First-principles data

We ran r2SCAN on Mn₁₃Fe₃ (P4/mmm) and found that its net moment is 1.3 μB per atom.
When a hole trapped by its own lattice distortion in YVO₄ (yttrium vanadate) (Cmcm) is calculated with r2SCAN, the trapping energy is 0.57 eV, the level above valence band is 1.63 eV, the distortion energy is 1.06 eV and the hopping barrier is 0.05 eV.